Calculated properties

When Hf3Nb2Ga3 (space group P63/mcm) is calculated with r2SCAN, for the best-conducting or the mean polarisation (remark: above a zero of ε1 at 0.36 eV that is too damped to count), the lowest plasmon energy ħω_p (highest-conductivity or averaged polarization) is 18.35 eV.
When trigonal Ba3Ga2HfO8 (barium gallium hafnium oxide) (space group P-3m1, no. 164) is calculated with r2SCAN shifted to the HSE06 gap, the refractive index n (λ → ∞) is 1.90, the high-frequency dielectric constant ε_∞ is 3.61, the optical constant n at 589 nm is 1.93, the long-wavelength Δn is 0.067, the 589 nm birefringence is 0.071 and the Abbe no. is 42.
We ran r2SCAN+rVV10 on trigonal Ac2Cl2Si (space group P-3m1, no. 164) and found that its volume per atom is 31.4 Å³ per atom.
When orthorhombic C10H6N4O4 (space group Fmmm, no. 69) (1.5 GPa) is calculated with PET-MAD-S 1.6+D3(BJ) (machine-learned potential) (remark: without LO-TO splitting), the highest optical phonon frequency at Γ is 3198 1/cm.
When TiMo2Si2C5 (space group R3m) (+2% biaxial strain in the (0001) plane) is calculated with r2SCAN, the out-of-plane strain normal to (0001) is -1.358 %.
As measured, PbBr2 (Pnma) has a formation enthalpy of -278.7 kJ/mol (orthorhombic, 298 K). We ran optB88-vdW on orthorhombic plumbous bromide and found that its E_f is -0.95 eV per atom.
We ran r2SCAN on tetragonal HfTi5Mn4 intermetallic (space group P4/mmm, no. 123) and found that its average net Bader charge per Hf atom is -0.27 e, its average net Bader charge per Ti atom is 1.00 e and its average net Bader charge per Mn atom is -1.18 e.
When trigonal Tl3V5O14 (thallium vanadium oxide) (space group P31m, no. 157) is calculated with r2SCAN, the in-plane (ab) electron effective mass is 1.5 m0.
We ran r2SCAN on tetragonal ZrPt2Zn2 intermetallic (space group I4/mmm, no. 139) and found that its interband part of Im ε(ω) at a photon energy of 3 eV is 10 and its interband part of Im ε(ω) at a photon energy of 5 eV is 9.3.
We ran r2SCAN+rVV10 on monoclinic BCl18Rb4Zr6 (space group C2/m, no. 12) and found that its ⟨V_Bader⟩(Rb) is 28.4 Å^3, its ⟨V_Bader⟩(Zr) is 13.0 Å^3, its ⟨V_Bader⟩(B) is 17.2 Å^3 and its ⟨V_Bader⟩(Cl) is 31.6 Å^3.
We ran r2SCAN with HSE06 band edges on a vacant Zr site in triclinic Hf7ZrO16 (hafnium zirconium oxide) (space group P-1, no. 2) (remark: further charges may be stable) and found that its ε(+1/0) − E_v is 0.64 eV, its E_c − ε(+1/0) is 4.95 eV, its ε(0/-3) − E_v is 1.76 eV, its E_c − ε(0/-3) is 3.82 eV, its ε(-3/-4) − E_v is 2.00 eV and its E_c − ε(-3/-4) is 3.59 eV.
When tetragonal VCuAl2 intermetallic (space group P4/mmm, no. 123) is calculated with r2SCAN, the optical reflectivity R at 450 nm is 48 %, the optical reflectivity R at 550 nm is 47 %, the optical reflectivity R at 633 nm is 48 % and the optical reflectivity R at 650 nm is 48 %.
We ran r2SCAN on monoclinic cupric metaphosphate (CuP2O6) (space group C2/c, no. 15) (at T = 300 K) and found that its lattice thermal conductivity κ_l in the c direction is 1.8 W/(m·K).
We ran r2SCAN + SOC on MnCoSi2 (space group P21) and found that its spin magnetization μ₀M is 0.54 T.
When NaCePd2In4 (space group Amm2) is calculated with r2SCAN, the net magnetization is 0.072 T and the Fermi-level spin polarization is 10 %.
We ran r2SCAN + SOC on electrons as charge carriers in tetragonal Cu2WTe4 (copper tungsten telluride) (space group I-42m, no. 121) (remark: The undoped crystal's own electrons and holes change the coefficient by 10 μV/K or more up to 10¹⁸ per cm³ at 600 K and up to 10¹⁹ at 900 K, and the second set's often at heavier doping and lower temperature too. Those values, of which some even have their sign reversed, hang on the gap, and on giving electrons and holes the same relaxation time. r2SCAN usually makes a gap too narrow. HSE06 gives these bands a gap of 0.95 eV) and found that its peak thermoelectric power factor per relaxation time at 300 K is 13 ×10¹⁰ W/(m K² s), its peak thermoelectric power factor per relaxation time at 600 K is 32 ×10¹⁰ W/(m K² s) and its peak thermoelectric power factor per relaxation time at 900 K is 41 ×10¹⁰ W/(m K² s).